Simulation summary

| crystal | symmetry | method | result |
|---|---|---|---|
| tetragonal Cu₃SiSe₄ | I4̄2m | r2SCAN meta-GGA | Fermi-level DOS projected onto Cu 3d orbitals (per eV per Cu atom) 0.75; Fermi-level DOS projected onto Si 3p orbitals (per eV per Si atom) 0.048; Fermi-level DOS projected onto Se 4p orbitals (per eV per Se atom) 0.74 |
| monoclinic Y₃Zr₂TaN₆ | C2/m | r2SCAN meta-GGA | Fermi-level DOS projected onto Y 4d orbitals (per eV per Y atom) 0.26; Fermi-level DOS projected onto Zr 4d orbitals (per eV per Zr atom) 0.46; Fermi-level DOS projected onto Ta 5d orbitals (per eV per Ta atom) 0.81; Fermi-level DOS projected onto N 2p orbitals (per eV per N atom) 0.095 |
| orthorhombic LaIrAl | Pnma | r2SCAN meta-GGA | Fermi-level DOS projected onto La 5d orbitals (per eV per La atom) 0.72; Fermi-level DOS projected onto La 4f orbitals (per eV per La atom) 0.080; Fermi-level DOS projected onto Ir 5d orbitals (per eV per Ir atom) 0.33; Fermi-level DOS projected onto Al 3p orbitals (per eV per Al atom) 0.48 |
| rhombohedral Sc₄HfZr₃N₈ | R3̄m | r2SCAN meta-GGA | Fermi-level DOS projected onto Sc 3d orbitals (per eV per Sc atom) 0.29; Fermi-level DOS projected onto Hf 5d orbitals (per eV per Hf atom) 0.37; Fermi-level DOS projected onto Zr 4d orbitals (per eV per Zr atom) 0.50; Fermi-level DOS projected onto N 2p orbitals (per eV per N atom) 0.090 |
| monoclinic BaMg₃Al | P2₁/m | r2SCAN meta-GGA | Fermi-level DOS projected onto Ba 5d orbitals (per eV per Ba atom) 0.97; Fermi-level DOS projected onto Al 3p orbitals (per eV per Al atom) 0.69 |
| orthorhombic RbAgI₃ | Cmc2₁ | r2SCAN+rVV10 | Fermi-level DOS projected onto Ag 4d orbitals (per eV per Ag atom) 0.033; Fermi-level DOS projected onto I 5p orbitals (per eV per I atom) 0.16 |
| monoclinic Mg₃In₂Ga₂ | C2/m | r2SCAN meta-GGA | Fermi-level DOS projected onto In 5s orbitals (per eV per In atom) 0.12; Fermi-level DOS projected onto In 5p orbitals (per eV per In atom) 0.33; Fermi-level DOS projected onto Ga 4s orbitals (per eV per Ga atom) 0.10; Fermi-level DOS projected onto Ga 4p orbitals (per eV per Ga atom) 0.40 |
| monoclinic Ti₄Au₂Zn₅ | P2/m | r2SCAN meta-GGA | Fermi-level DOS projected onto Ti 3d orbitals (per eV per Ti atom) 1.06; Fermi-level DOS projected onto Au 5d orbitals (per eV per Au atom) 0.11; Fermi-level DOS projected onto Zn 3d orbitals (per eV per Zn atom) 0.013 |
| rhombohedral Tl₃VSb₃Se₈ | R3̄m | r2SCAN+rVV10 | Fermi-level DOS projected onto Tl 6s orbitals (per eV per Tl atom) 0.029; Fermi-level DOS projected onto Tl 6p orbitals (per eV per Tl atom) 0.055; Fermi-level DOS projected onto V 3d orbitals (per eV per V atom) 0.97; Fermi-level DOS projected onto Sb 5s orbitals (per eV per Sb atom) 0.11; Fermi-level DOS projected onto Sb 5p orbitals (per eV per Sb atom) 0.035; Fermi-level DOS projected onto Se 4p orbitals (per eV per Se atom) 0.19 |
| monoclinic Hf₂Pd₄Cu₃ | C2/m | r2SCAN meta-GGA | Fermi-level DOS projected onto Hf 5d orbitals (per eV per Hf atom) 0.78; Fermi-level DOS projected onto Pd 4d orbitals (per eV per Pd atom) 0.16; Fermi-level DOS projected onto Cu 3d orbitals (per eV per Cu atom) 0.091 |
| Mg2ZnGa | P21/m | r2SCAN meta-GGA | Fermi-level DOS projected onto Zn 3d orbitals (per eV per Zn atom) 0.008; Fermi-level DOS projected onto Ga 4s orbitals (per eV per Ga atom) 0.031; Fermi-level DOS projected onto Ga 4p orbitals (per eV per Ga atom) 0.54 |
| orthorhombic Th₂OsSi₃ | Fmmm | r2SCAN meta-GGA | Fermi-level DOS projected onto Th 6d orbitals (per eV per Th atom) 0.70; Fermi-level DOS projected onto Th 5f orbitals (per eV per Th atom) 0.20; Fermi-level DOS projected onto Os 5d orbitals (per eV per Os atom) 0.47; Fermi-level DOS projected onto Si 3p orbitals (per eV per Si atom) 0.18 |
| cubic cobalt distannide (CoSn₂) | Fm3̄m | r2SCAN meta-GGA | Fermi-level DOS projected onto Co 3d orbitals (per eV per Co atom) 0.86; Fermi-level DOS projected onto Sn 5s orbitals (per eV per Sn atom) 0.076; Fermi-level DOS projected onto Sn 5p orbitals (per eV per Sn atom) 0.29 |
| Ca2NiRh2 | Immm | r2SCAN meta-GGA | Fermi-level DOS projected onto Ca 3d orbitals (per eV per Ca atom) 0.11; Fermi-level DOS projected onto Ni 3d orbitals (per eV per Ni atom) 0.76; Fermi-level DOS projected onto Rh 4d orbitals (per eV per Rh atom) 0.63 |
| EuRu4Sb12 | Im-3 | r2SCAN meta-GGA | Fermi-level DOS projected onto Eu 5d orbitals (per eV per Eu atom) 0.11; Fermi-level DOS projected onto Eu 4f orbitals (per eV per Eu atom) 0.98; Fermi-level DOS projected onto Ru 4d orbitals (per eV per Ru atom) 0.78; Fermi-level DOS projected onto Sb 5s orbitals (per eV per Sb atom) 0.011; Fermi-level DOS projected onto Sb 5p orbitals (per eV per Sb atom) 0.42 |
| orthorhombic Hf₃Zr₆N | Cmc2₁ | r2SCAN meta-GGA | Fermi-level DOS projected onto Hf 5d orbitals (per eV per Hf atom) 0.60; Fermi-level DOS projected onto Zr 4d orbitals (per eV per Zr atom) 0.67; Fermi-level DOS projected onto N 2p orbitals (per eV per N atom) 0.045 |
| orthorhombic Mg₃Rh₁₃ | Amm2 | r2SCAN meta-GGA | Fermi-level DOS projected onto Rh 4d orbitals (per eV per Rh atom) 1.26 |
| Hf3NbRh2 | P4/mmm | r2SCAN meta-GGA | Fermi-level DOS projected onto Hf 5d orbitals (per eV per Hf atom) 0.49; Fermi-level DOS projected onto Nb 4d orbitals (per eV per Nb atom) 1.11; Fermi-level DOS projected onto Rh 4d orbitals (per eV per Rh atom) 0.33 |
| orthorhombic Sc₅Pd₆In | Immm | r2SCAN meta-GGA | Fermi-level DOS projected onto Sc 3d orbitals (per eV per Sc atom) 0.66; Fermi-level DOS projected onto Pd 4d orbitals (per eV per Pd atom) 0.19; Fermi-level DOS projected onto In 5s orbitals (per eV per In atom) 0.076; Fermi-level DOS projected onto In 5p orbitals (per eV per In atom) 0.55 |
| tetragonal La₅Au₂Zn | I4/mcm | r2SCAN meta-GGA | Fermi-level DOS projected onto La 5d orbitals (per eV per La atom) 1.14; Fermi-level DOS projected onto La 4f orbitals (per eV per La atom) 0.13; Fermi-level DOS projected onto Au 5d orbitals (per eV per Au atom) 0.11; Fermi-level DOS projected onto Zn 3d orbitals (per eV per Zn atom) 0.014 |
| Mg2PtZn | Cmcm | r2SCAN meta-GGA | Fermi-level DOS projected onto Pt 5d orbitals (per eV per Pt atom) 0.20; Fermi-level DOS projected onto Zn 3d orbitals (per eV per Zn atom) 0.008 |
| orthorhombic ScMg₂Pd₂Zn | Pmc2₁ | r2SCAN meta-GGA | Fermi-level DOS projected onto Sc 3d orbitals (per eV per Sc atom) 1.09; Fermi-level DOS projected onto Pd 4d orbitals (per eV per Pd atom) 0.12; Fermi-level DOS projected onto Zn 3d orbitals (per eV per Zn atom) 0.009 |
| rhombohedral Zr₇PS₁₂ | R3̄ | r2SCAN meta-GGA | Fermi-level DOS projected onto Zr 4d orbitals (per eV per Zr atom) 0.58; Fermi-level DOS projected onto P 3p orbitals (per eV per P atom) 0.054; Fermi-level DOS projected onto S 3p orbitals (per eV per S atom) 0.094 |
| orthorhombic Ag₂SbS₃ | Immm | r2SCAN meta-GGA | Fermi-level DOS projected onto Ag 4d orbitals (per eV per Ag atom) 0.25; Fermi-level DOS projected onto Sb 5s orbitals (per eV per Sb atom) 0.12; Fermi-level DOS projected onto Sb 5p orbitals (per eV per Sb atom) 0.14; Fermi-level DOS projected onto S 3p orbitals (per eV per S atom) 0.47 |